DFT results

Q: What does r²SCAN+D3(BJ) give for ZnBi2O6 in P-31m, No. 162?
A: The volume of the conventional unit cell (Z = 1) is 113.7 Å³.

Task: estimate the SCAN result for AlInN2 in R-3m, No. 166.
Answer: volume of the conventional unit cell (hexagonal axes) 124.7 Å³ and number of formula units Z 3

Task: estimate the DFT (PBEsol) result for Mg2LaNi9 in R-3m, No. 166.
Answer: volume of the conventional unit cell (hexagonal axes) 474.5 Å³ and number of formula units Z 3

Task: estimate the r2SCAN meta-GGA result for SrMg2Au4Al in R-3m, No. 166.
Answer: volume of the conventional unit cell (hexagonal axes) 496.6 Å³ and number of formula units Z 3

Q: What does PET-MAD-S 1.6 (machine-learned potential) give for ScAgCr2O8 in I-4m2, No. 119?
A: The volume of the conventional unit cell is 297.0 Å³ and the number of atoms in the cell is 24.

Q: What does SevenNet-0 (machine-learned potential) give for Sc4Zr3TiCo8 in Pm-3m?
A: The volume of the conventional unit cell is 248.7 Å³, the number of atoms in the cell is 16 and the volume per atom is 15.54 Å³.

Q: What does MACE-MPA-0 (machine-learned potential) give for SrB6 in Pm-3m, No. 221?
A: The volume of the conventional unit cell (Z = 1) is 73.00 Å³.

Q: What does PET-OMat-S+D3(BJ) (machine-learned potential) give for LiYI4 in P-1, No. 2?
A: The volume of the conventional unit cell (Z = 4) is 859.3 Å³.

Q: What does r²SCAN+rVV10 give for CdCl2-type CoCl2?
A: The volume of the conventional unit cell (hexagonal axes, Z = 3) is 200.7 Å³.

Task: estimate the MACE-MPA-0 (machine-learned potential) result for AuGaBi2 in P4/mmm, No. 123.
Answer: volume of the conventional unit cell 100.6 Å³, number of formula units Z 1 and volume per atom 25.16 Å³

Task: estimate the DFT (PBEsol) result for langasite-type Ba3Ga3Si2TaO14.
Answer: volume of the conventional unit cell (Z = 1) 324.4 Å³

Q: What does HISS give for In4SnPb3 in C222?
A: The volume of the conventional unit cell is 452.4 Å³, the number of atoms in the cell is 16 and the volume per atom is 28.28 Å³.

Q: What does DFT-LDA give for Hf2GeSiO8 in I-4, No. 82?
A: The volume of the conventional unit cell (24 atoms) is 233.6 Å³ and the volume per atom is 9.733 Å³.

Q: What does r2SCAN meta-GGA give for Ba2Sr3Pd in Immm, No. 71?
A: The volume of the conventional unit cell (12 atoms) is 612.9 Å³.

Task: estimate the PET-OMat-S (machine-learned potential) result for Fe3Si in Fm-3m.
Answer: volume of the conventional unit cell 173.7 Å³ and number of atoms in the cell 16

Task: estimate the r2SCAN meta-GGA result for Sr2Zn2AsP2 in C2/m.
Answer: volume of the conventional unit cell 634.5 Å³ and number of atoms in the cell 28